Task: estimate the optB88-vdW result for cubic LiPd$_2$H in Fd-3m, cubic.
Answer: formation enthalpy -0.1 eV per atom

Task: estimate the DFT-r2SCAN result for rhombohedral Cu$_3$GaCr$_8$Se$_{16}$ in R3m, rhombohedral.
Answer: formation enthalpy -0.7 eV per atom

Task: estimate the DFT-r2SCAN result for NiB3 in Pm-3.
Answer: formation enthalpy -0.1 eV per atom

Task: estimate the r2SCAN+rVV10 result for tetragonal BaCu$_2$O$_4$ in P4/mnc, tetragonal.
Answer: formation enthalpy -1.4 eV per atom